Calculated properties

r2SCAN+DMFT on the frontier bands at 600 K with U = 2.4 eV and J = 0.28 eV run on Na2NbSe3 (space group P63/mcm), u: 2.4, j: 0.28, bands: r2scan, kelvin: 600 finished: z component of the instantaneous local moment in frontier-band DMFT = 1.01 Bohr magnetons